Ag2HgSnS4 (I-42m) by r2SCAN+rVV10 -> 1D u_rms(Ag) at 298 K 0.231 Å, 1D u_rms(Hg) at 298 K 0.192 Å, 1D u_rms(Sn) at 298 K 0.118 Å, 1D u_rms(S) at 298 K 0.156 Å
HoGG garnet by r²SCAN -> 1D u_rms(Ho) at 298 K 0.062 Å, 1D u_rms(Ga) at 298 K 0.061 Å, 1D u_rms(O) at 298 K 0.070 Å
tetragonal SrThP₂S₈ (No. 135) by r2SCAN+rVV10 -> 1D u_rms(Sr) at 298 K 0.121 Å, 1D u_rms(Th) at 298 K 0.099 Å, 1D u_rms(P) at 298 K 0.103 Å, 1D u_rms(S) at 298 K 0.121 Å
monoclinic iron niobium sulfide FeNbS₅ (No. 11) by r2SCAN+rVV10 -> 1D u_rms(Fe) at 298 K 0.109 Å, 1D u_rms(Nb) at 298 K 0.082 Å, 1D u_rms(S) at 298 K 0.099 Å
minyulite (KAl₂(PO₄)₂F·4H₂O) by r2SCAN+rVV10 -> 1D u_rms(K) at 298 K 0.132 Å, 1D u_rms(Al) at 298 K 0.074 Å, 1D u_rms(H) at 298 K 0.162 Å, 1D u_rms(P) at 298 K 0.070 Å, 1D u_rms(O) at 298 K 0.098 Å, 1D u_rms(F) at 298 K 0.092 Å
Heusler Ni₂TiGa by r²SCAN -> 1D u_rms(Ni) at 298 K 0.108 Å, 1D u_rms(Ti) at 298 K 0.083 Å, 1D u_rms(Ga) at 298 K 0.088 Å
Nb2F5 (Im-3m) by r²SCAN -> 1D u_rms(Nb) at 298 K 0.075 Å, 1D u_rms(F) at 298 K 0.109 Å
tetragonal actinium nickel oxide Ac₂NiO₄ (No. 139) by r2SCAN+U -> 1D u_rms(Ni) at 298 K 0.077 Å, 1D u_rms(Ac) at 298 K 0.072 Å, 1D u_rms(O) at 298 K 0.100 Å